First-principles data

Calculations on Y4NbN5 in I4 with DFT (r2SCAN) yield a cell volume V (20 atoms) of 273.1 Å³.

Calculations on ScTi14Re5OsB18 in Pm with DFT (r2SCAN) yield a conventional cell volume (Z = 1) of 415.0 Å³.

With DFT (r2SCAN), we obtain for rhombohedral cesium tribromogermanate in R3m, no. 160 a volume of the unit cell (hexagonal axes, Z = 3) of 550.8 Å³.

Calculations on Y3GeC in Pm-3m with PET-MAD-S 1.6 (machine-learned potential) yield a unit-cell volume of 110.9 Å³ and a number of atoms in the cell of 5.

With SG4, we obtain for HfZnAl2 in P4/mmm, no. 123 a cell volume V (Z = 1) of 64.87 Å³.

With DFT (r2SCAN), we obtain for SnSi5Ge6 in C2, no. 5 a unit cell volume (Z = 2) of 537.2 Å³.

With r2SCAN+rVV10, we obtain for Fr2USe3 in Cmcm, no. 63 a volume of the unit cell of 1002 Å³, a number of formula units Z of 4 and a volume per atom of 41.73 Å³.

Calculations on Ba3CaO4 in Pm-3m, no. 221 with PET-OMAD-S (machine-learned potential) yield a volume of the unit cell of 155.4 Å³ and a number of formula units Z of 1.

Calculations on Ag2BeSiSe4 in I-4, no. 82 with DFT (r2SCAN) yield a unit-cell volume (16 atoms) of 357.4 Å³.

With DFT (PBEsol), we obtain for InAlSe2 in C2/m, no. 12 a unit cell volume of 452.1 Å³, a number of formula units Z of 4 and a volume per atom of 28.26 Å³.

With DFT (r2SCAN), we obtain for tungstia in P2/c, no. 13 a volume of the conventional unit cell of 1031 Å³ and a number of atoms in the cell of 48.

With DFT (PBEsol), we obtain for AgPd2Sn in Pmm2, no. 25 a unit cell volume of 130.8 Å³ and a number of atoms in the cell of 8.

With PET-OMAD-S (machine-learned potential), we obtain for CsBiF4 in R-3m, no. 166 a cell volume (hexagonal axes, Z = 3) of 351.5 Å³.

With DFT (r2SCAN), we obtain for Ba2SrTi3O9 in Pm, no. 6 a volume of the conventional unit cell of 189.5 Å³ and a number of atoms in the cell of 15.

Calculations on Cr3Ni in Cmmm, no. 65 with DFT (r2SCAN) yield a cell volume V (Z = 2) of 98.56 Å³.

Calculations on Rb2MnSn3O8 in R3m, no. 160 with hybrid DFT (HSE06) yield a conventional cell volume (hexagonal axes, Z = 3) of 721.1 Å³.